With HSE06 + SOC, we obtain for conduction-band electrons in CdSbS$_2$Br (C2/m, no. 12) a thermopower at 300 K for a doping level of 1e+18 cm⁻³ of -510 uV/K, a thermopower at 300 K for a doping level of 1e+19 cm⁻³ of -315 uV/K, a thermopower at 300 K for a doping level of 1e+20 cm⁻³ of -144 uV/K and a thermopower at 300 K for a doping level of 1e+21 cm⁻³ of -14 uV/K.
Calculations on holes in Ca$_2$In$_2$O$_5$ (Ima2, no. 46) with r2SCAN + SOC yield a thermopower at 300 K for a doping level of 1e+18 cm⁻³ of 560 uV/K, a thermopower at 300 K for a doping level of 1e+19 cm⁻³ of 362 uV/K, a thermopower at 300 K for a doping level of 1e+20 cm⁻³ of 165 uV/K and a thermopower at 300 K for a doping level of 1e+21 cm⁻³ of 24 uV/K.
With r2SCAN + SOC, we obtain for electrons in the conduction band of ZrGeSe3S (Cmc21) (remark: The undoped crystal's own electrons and holes change the coefficient by 10 μV/K or more up to 10¹⁸ per cm³ at 900 K, and the second set's often at heavier doping and lower temperature too. Those values hang on the gap, and on giving electrons and holes the same relaxation time. r2SCAN usually makes a gap too narrow. HSE06 gives these bands a gap of 1.24 eV) a thermopower at 300 K for a doping level of 1e+18 cm⁻³ of -534 uV/K, a thermopower at 300 K for a doping level of 1e+19 cm⁻³ of -340 uV/K, a thermopower at 300 K for a doping level of 1e+20 cm⁻³ of -169 uV/K and a thermopower at 300 K for a doping level of 1e+21 cm⁻³ of -47 uV/K.
Calculations on conduction-band electrons in trirutile magnesium tantalate with r2SCAN + SOC yield a thermopower at 300 K for a doping level of 1e+18 cm⁻³ of -674 uV/K, a thermopower at 300 K for a doping level of 1e+19 cm⁻³ of -476 uV/K, a thermopower at 300 K for a doping level of 1e+20 cm⁻³ of -278 uV/K and a thermopower at 300 K for a doping level of 1e+21 cm⁻³ of -90 uV/K.
With r2SCAN + SOC, we obtain for holes in WO3 (Pbcm) a thermopower at 300 K for a doping level of 1e+18 cm⁻³ of 708 uV/K, a thermopower at 300 K for a doping level of 1e+19 cm⁻³ of 510 uV/K, a thermopower at 300 K for a doping level of 1e+20 cm⁻³ of 314 uV/K and a thermopower at 300 K for a doping level of 1e+21 cm⁻³ of 130 uV/K.
Calculations on conduction-band electrons in AgHg$_2$BSe$_4$ (I-4, no. 82) with r2SCAN + SOC (remark: The undoped crystal's own electrons and holes change the coefficient by 10 μV/K or more up to 10¹⁸ per cm³ at 600 K and up to 10¹⁹ at 900 K, and the second set's often at heavier doping and lower temperature too. Those values hang on the gap, and on giving electrons and holes the same relaxation time. r2SCAN usually makes a gap too narrow. HSE06 gives these bands a gap of 0.59 eV) yield a thermopower at 300 K for a doping level of 1e+18 cm⁻³ of -111 uV/K and a thermopower at 300 K for a doping level of 1e+19 cm⁻³ of -46 uV/K.
With r2SCAN + SOC, we obtain for holes in Bi$_3$O$_5$ (P-1, no. 2) (remark: The undoped crystal's own electrons and holes change the coefficient by 10 μV/K or more up to 10¹⁸ per cm³ at 900 K, and the second set's often at heavier doping and lower temperature too. Those values hang on the gap, and on giving electrons and holes the same relaxation time. r2SCAN usually makes a gap too narrow. HSE06 gives these bands a gap of 2.10 eV) a thermopower at 300 K for a doping level of 1e+18 cm⁻³ of 672 uV/K, a thermopower at 300 K for a doping level of 1e+19 cm⁻³ of 474 uV/K, a thermopower at 300 K for a doping level of 1e+20 cm⁻³ of 278 uV/K and a thermopower at 300 K for a doping level of 1e+21 cm⁻³ of 97 uV/K.
Calculations on holes in orthorhombic Bi$_2$MoO$_6$ with HSE06 + SOC yield a thermopower at 300 K for a doping level of 1e+18 cm⁻³ of 668 uV/K, a thermopower at 300 K for a doping level of 1e+19 cm⁻³ of 470 uV/K, a thermopower at 300 K for a doping level of 1e+20 cm⁻³ of 276 uV/K and a thermopower at 300 K for a doping level of 1e+21 cm⁻³ of 115 uV/K.
With HSE06 + SOC, we obtain for conduction-band electrons in Sc$_2$O$_2$Te (I4/mmm, no. 139) a thermopower at 300 K for a doping level of 1e+18 cm⁻³ of -592 uV/K, a thermopower at 300 K for a doping level of 1e+19 cm⁻³ of -393 uV/K, a thermopower at 300 K for a doping level of 1e+20 cm⁻³ of -196 uV/K and a thermopower at 300 K for a doping level of 1e+21 cm⁻³ of -37 uV/K.
With HSE06 + SOC, we obtain for conduction-band electrons in ZrGeF$_6$ (P2/c, no. 13) a thermopower at 300 K for a doping level of 1e+18 cm⁻³ of -699 uV/K, a thermopower at 300 K for a doping level of 1e+19 cm⁻³ of -501 uV/K, a thermopower at 300 K for a doping level of 1e+20 cm⁻³ of -306 uV/K and a thermopower at 300 K for a doping level of 1e+21 cm⁻³ of -128 uV/K.
With HSE06 + SOC, we obtain for holes in Ti(SeO$_3$)$_2$ (P2$_1$/c, no. 14) a thermopower at 300 K for a doping level of 1e+18 cm⁻³ of 734 uV/K, a thermopower at 300 K for a doping level of 1e+19 cm⁻³ of 536 uV/K, a thermopower at 300 K for a doping level of 1e+20 cm⁻³ of 342 uV/K and a thermopower at 300 K for a doping level of 1e+21 cm⁻³ of 171 uV/K.
Calculations on holes in RbZn(HSeO3)2Cl (P2/c) with r2SCAN + SOC (remark: The holes are so heavy that they may hop rather than move in bands, which the calculation assumes) yield a thermopower at 300 K for a doping level of 1e+18 cm⁻³ of 729 uV/K, a thermopower at 300 K for a doping level of 1e+19 cm⁻³ of 531 uV/K, a thermopower at 300 K for a doping level of 1e+20 cm⁻³ of 336 uV/K and a thermopower at 300 K for a doping level of 1e+21 cm⁻³ of 158 uV/K.
With HSE06 + SOC, we obtain for conduction-band electrons in rosiaite-type strontium metaantimonate a thermopower at 300 K for a doping level of 1e+18 cm⁻³ of -383 uV/K, a thermopower at 300 K for a doping level of 1e+19 cm⁻³ of -194 uV/K and a thermopower at 300 K for a doping level of 1e+20 cm⁻³ of -59 uV/K.
With r2SCAN + SOC, we obtain for holes in CaZn$_2$F$_6$ (C2/m, no. 12) a thermopower at 300 K for a doping level of 1e+18 cm⁻³ of 759 uV/K, a thermopower at 300 K for a doping level of 1e+19 cm⁻³ of 561 uV/K, a thermopower at 300 K for a doping level of 1e+20 cm⁻³ of 363 uV/K and a thermopower at 300 K for a doping level of 1e+21 cm⁻³ of 171 uV/K.
Calculations on conduction-band electrons in Ba$_5$Bi$_2$O$_2$ (C2/m, no. 12) with r2SCAN + SOC (remark: The undoped crystal's own electrons and holes change the coefficient by 10 μV/K or more up to 10¹⁸ per cm³ at 900 K, and the second set's often at heavier doping and lower temperature too. Those values hang on the gap, and on giving electrons and holes the same relaxation time. r2SCAN usually makes a gap too narrow. HSE06 gives these bands a gap of 1.11 eV) yield a thermopower at 300 K for a doping level of 1e+18 cm⁻³ of -535 uV/K, a thermopower at 300 K for a doping level of 1e+19 cm⁻³ of -338 uV/K, a thermopower at 300 K for a doping level of 1e+20 cm⁻³ of -154 uV/K and a thermopower at 300 K for a doping level of 1e+21 cm⁻³ of -54 uV/K.
Calculations on holes in KAu(SO$_4$)$_2$ (C2/c, no. 15) with r2SCAN + SOC (remark: The holes are so heavy that they may hop rather than move in bands, which the calculation assumes) yield a thermopower at 300 K for a doping level of 1e+18 cm⁻³ of 734 uV/K, a thermopower at 300 K for a doping level of 1e+19 cm⁻³ of 536 uV/K, a thermopower at 300 K for a doping level of 1e+20 cm⁻³ of 339 uV/K and a thermopower at 300 K for a doping level of 1e+21 cm⁻³ of 151 uV/K.